First-principles data

Q: What does SG4 give for hexagonal Ni3Ru3Ge2Si in P-62m?
A: The density of states within about 0.2 eV of the Fermi level is 0.913 states/eV per atom.